When amorphous Si18Ga16As6Te60 is calculated with r²SCAN with HSE06's shift (remark: a learned potential made the glass), the n (λ = 1550 nm) is 3.292.
When a-Ge₂₂Sb₂₂Te₅₆ is calculated with r²SCAN with HSE06's shift (remark: a learned potential made the glass), the n (λ = 1550 nm) is 4.992.
We ran r²SCAN with HSE06's shift on a-Ge₃₉Sb₁₀Te₅₁ (remark: a learned potential made the glass) and found that its n (λ = 1550 nm) is 5.062.
We ran r²SCAN with HSE06's shift on a-Ge₅S₇₁Se₂₄ (remark: a learned potential made the glass) and found that its n (λ = 1550 nm) is 2.134.
When amorphous Ge14Te73Se13 is calculated with r²SCAN with HSE06's shift (remark: a learned potential made the glass), the n (λ = 1550 nm) is 4.349.
We ran r²SCAN with HSE06's shift on a-Ge₁₄Sb₁₀As₆Te₇₀ (remark: a learned potential made the glass) and found that its n (λ = 1550 nm) is 4.606.
When amorphous As30Ge15Sb13Te42 is calculated with r²SCAN with HSE06's shift (remark: a learned potential made the glass), the n (λ = 1550 nm) is 4.648.
We ran r²SCAN with HSE06's shift on a-As₃₃Se₄₃S₂₄ (remark: a learned potential made the glass) and found that its n (λ = 1550 nm) is 2.646.